DFT results

- Ba$_{2}$MgB$_{2}$O$_{6}$ (R$\bar{3}$m), evaluated at temperature T = 600 K: r²SCAN heat-carrier mean free path (median) 2.9 nm, median velocity of the phonons responsible for heat conduction 2.4 km/s, median relaxation time τ of the heat carriers 1.2 ps
- Fe$_{4}$Sr$_{2}$Ba$_{2}$O$_{11}$ (Cmmm), evaluated at temperature T = 600 K: r2SCAN+U heat-carrier mean free path (median) 10 nm, median velocity of the phonons responsible for heat conduction 3.3 km/s, median relaxation time τ of the heat carriers 2.5 ps
- GaTa$_{2}$C MAX phase, evaluated at temperature T = 600 K: r²SCAN heat-carrier mean free path (median) 21 nm, median velocity of the phonons responsible for heat conduction 2.2 km/s, median relaxation time τ of the heat carriers 10 ps
- Sr$_{2}$CaB$_{2}$O$_{6}$ (C2/m), evaluated at temperature T = 600 K: r²SCAN heat-carrier mean free path (median) 6.5 nm, median velocity of the phonons responsible for heat conduction 3.2 km/s, median relaxation time τ of the heat carriers 1.6 ps
- orthorhombic YF$_{3}$ (Pnma), evaluated at temperature T = 600 K: r²SCAN heat-carrier mean free path (median) 4.8 nm, median velocity of the phonons responsible for heat conduction 3.2 km/s, median relaxation time τ of the heat carriers 1.5 ps
- sarcopside-type Ni$_{3}$P$_{2}$O$_{8}$, evaluated at temperature T = 300 K: r2SCAN+U heat-carrier mean free path (median) 49 nm, median velocity of the phonons responsible for heat conduction 3.5 km/s, median relaxation time τ of the heat carriers 11 ps
- VMnF$_{4}$ (P2$_{1}$/c), evaluated at temperature T = 300 K: r2SCAN+U heat-carrier mean free path (median) 21 nm, median velocity of the phonons responsible for heat conduction 2.8 km/s, median relaxation time τ of the heat carriers 6.2 ps
- ZrCdLi$_{2}$F$_{8}$ (I$\bar{4}$), evaluated at temperature T = 300 K: r²SCAN heat-carrier mean free path (median) 24 nm, median velocity of the phonons responsible for heat conduction 2.5 km/s, median relaxation time τ of the heat carriers 8.6 ps
- ZnMg$_{3}$S$_{4}$ (P$\bar{4}$3m), evaluated at temperature T = 300 K: r²SCAN heat-carrier mean free path (median) 70 nm, median velocity of the phonons responsible for heat conduction 3.1 km/s, median relaxation time τ of the heat carriers 23 ps
- GaAlP2 (R3m), at 600 K: r²SCAN heat-carrier mean free path (median) 150 nm, median velocity of the phonons responsible for heat conduction 3.6 km/s, median relaxation time τ of the heat carriers 39 ps
- spinel Ni$_{2}$GeO$_{4}$, evaluated at temperature T = 300 K: r2SCAN+U heat-carrier mean free path (median) 180 nm, median velocity of the phonons responsible for heat conduction 3.8 km/s, median relaxation time τ of the heat carriers 41 ps
- PdAlCr4S8 (I-4m2), at 600 K: r²SCAN heat-carrier mean free path (median) 51 nm, median velocity of the phonons responsible for heat conduction 3.0 km/s, median relaxation time τ of the heat carriers 13 ps
- ScMgYSe$_{4}$ (Imma), evaluated at temperature T = 600 K: r2SCAN+rVV10 heat-carrier mean free path (median) 44 nm, median velocity of the phonons responsible for heat conduction 2.2 km/s, median relaxation time τ of the heat carriers 17 ps
- Li6WN4 (P42/nmc), at 300 K: r²SCAN heat-carrier mean free path (median) 56 nm, median velocity of the phonons responsible for heat conduction 3.8 km/s, median relaxation time τ of the heat carriers 13 ps
- NaGaGe2O6 (C2/c), at 300 K: r²SCAN heat-carrier mean free path (median) 19 nm, median velocity of the phonons responsible for heat conduction 3.2 km/s, median relaxation time τ of the heat carriers 5.3 ps
- Cr$_{5}$NiS$_{8}$ (P2/m), evaluated at temperature T = 600 K: r²SCAN heat-carrier mean free path (median) 11 nm, median velocity of the phonons responsible for heat conduction 3.3 km/s, median relaxation time τ of the heat carriers 3.1 ps
- InTi$_{2}$N (P6$_{3}$/mmc), evaluated at temperature T = 600 K: r²SCAN heat-carrier mean free path (median) 14 nm, median velocity of the phonons responsible for heat conduction 3.0 km/s, median relaxation time τ of the heat carriers 5.7 ps
- Rh$_{5}$InS$_{8}$ (F$\bar{4}$3m), evaluated at temperature T = 600 K: r²SCAN heat-carrier mean free path (median) 12 nm, median velocity of the phonons responsible for heat conduction 2.4 km/s, median relaxation time τ of the heat carriers 3.8 ps
- MoSeS (P$\bar{3}$m1), evaluated at temperature T = 300 K: r2SCAN+rVV10 heat-carrier mean free path (median) 130 nm, median velocity of the phonons responsible for heat conduction 3.2 km/s, median relaxation time τ of the heat carriers 33 ps
- Al$_{4}$Gd$_{4}$O$_{11}$ (Pm), evaluated at temperature T = 600 K: r²SCAN heat-carrier mean free path (median) 30 nm, median velocity of the phonons responsible for heat conduction 3.1 km/s, median relaxation time τ of the heat carriers 8.3 ps
- olivine MnMgSiO$_{4}$, evaluated at temperature T = 300 K: r2SCAN+U heat-carrier mean free path (median) 21 nm, median velocity of the phonons responsible for heat conduction 3.7 km/s, median relaxation time τ of the heat carriers 5.9 ps
- V$_{3}$O$_{7}$ (C2/c), evaluated at temperature T = 600 K: r2SCAN+U heat-carrier mean free path (median) 6.3 nm, median velocity of the phonons responsible for heat conduction 2.8 km/s, median relaxation time τ of the heat carriers 2.5 ps
- ScLaTeO$_{6}$ (P$\bar{3}$1c), evaluated at temperature T = 300 K: r²SCAN heat-carrier mean free path (median) 21 nm, median velocity of the phonons responsible for heat conduction 2.7 km/s, median relaxation time τ of the heat carriers 8.1 ps
- Cu$_{3}$Sr$_{2}$O$_{5}$ (Cmmm), evaluated at temperature T = 600 K: r²SCAN heat-carrier mean free path (median) 8.7 nm, median velocity of the phonons responsible for heat conduction 3.2 km/s, median relaxation time τ of the heat carriers 2.6 ps